Computed values

Within r²SCAN+U, V₆Cu₇O₁₉ in P1̄ is found to have a volume of the conventional unit cell of 673.9 Å³ and a number of atoms in the cell of 64.
KHgAs in P63/mmc was studied in r2SCAN meta-GGA, where its unit cell volume equals 179.2 Å³, its number of atoms in the cell equals 6 and its volume per atom equals 29.87 Å³.
AlInN₂ in I4̄2d was studied in SevenNet-0 (machine-learned potential), where its cell volume equals 209.4 Å³, its number of formula units Z equals 4 and its volume per atom equals 13.09 Å³.
Within r2SCAN meta-GGA, HfRh2Ga in I4/mmm is found to have a unit-cell volume of 122.2 Å³ and a number of formula units Z of 2.
Within vdW-DF-cx, ZrRh2Ag in P4/mmm is found to have a unit cell volume of 62.79 Å³, a number of atoms in the cell of 4 and a volume per atom of 15.70 Å³.
Within DFT (PBEsol), Al₃In₄P₆Sb in R3m is found to have a cell volume (hexagonal axes) of 1025 Å³, a number of atoms in the cell of 42 and a volume per atom of 24.40 Å³.
Within DFT (PBE), cubic caesium lead chloride in Pm3̄m is found to have a unit cell volume (5 atoms) of 191.3 Å³.
HfYF₇ in P2₁ was studied in r2SCAN meta-GGA, where its cell volume V (18 atoms) equals 276.3 Å³.
W₂SSe₃ in P3m1 was studied in GFN1-xTB (tight binding), where its unit cell volume equals 109.9 Å³, its number of formula units Z equals 1 and its volume per atom equals 18.32 Å³.
Within r²SCAN-L, hexagonal cadmium(II) sulfide is found to have a unit-cell volume (Z = 2) of 102.2 Å³.
Within PBEsol+D3(BJ), In in I4/mmm is found to have a cell volume V (2 atoms) of 48.52 Å³.
Within DFT (PBEsol), Sn₆Ni₃Co₃Mg in Cmm2 is found to have a unit cell volume of 409.8 Å³, a number of formula units Z of 2 and a volume per atom of 15.76 Å³.